Within LDA, half-Heusler TiPtGe is found to have a volume of the conventional unit cell (Z = 4) of 202.4 Å³.
Within r2SCAN, Ge3 Y2 Zn1 (P-6m2) is found to have a volume of the conventional unit cell (Z = 1) of 123.2 Å³.
Co1 Ge1 Pd3 Si3 (Pm) was studied in r2SCAN, where its volume of the conventional unit cell equals 114.1 Å³ and its number of formula units Z equals 1.
Within HSE06, Hf2W3 (R-3m) is found to have a volume of the conventional unit cell (hexagonal axes, 15 atoms) of 266.0 Å³ and a volume per atom of 17.73 Å³.
Within LDA, Al3 Zn2 (R-3m) is found to have a volume of the conventional unit cell (hexagonal axes) of 225.9 Å³ and a number of atoms in the cell of 15.
Within r2SCAN+rVV10, Bi1 Ga1 Hg2 (I-42d) is found to have a volume of the conventional unit cell of 403.8 Å³ and a number of formula units Z of 4.
Bi1 F5 Tl2 (Cmcm) was studied in r2SCAN, where its volume of the conventional unit cell (Z = 4) equals 601.3 Å³ and its volume per atom equals 18.79 Å³.
Ba6 Ni5 O15 (R32) was studied in r2SCAN, where its volume of the conventional unit cell (hexagonal axes) equals 1087 Å³, its number of formula units Z equals 3 and its volume per atom equals 13.93 Å³.
Within r2SCAN, Fe3CuAl4 (I4/mmm) is found to have a volume of the conventional unit cell of 199.8 Å³ and a number of formula units Z of 2.
Within SevenNet-l3i5 (machine-learned potential), Ge2 Na1 O6 Y1 (P4/mmm) is found to have a volume of the conventional unit cell of 107.6 Å³, a number of atoms in the cell of 10 and a volume per atom of 10.76 Å³.
C14H16N2OPd (P-1) was studied in r2SCAN+rVV10, where its volume of the conventional unit cell (Z = 2) equals 616.1 Å³.
Hf1 Mg2 Ni4 Zr1 (Cmmm) was studied in r2SCAN, where its volume of the conventional unit cell equals 238.0 Å³ and its number of atoms in the cell equals 16.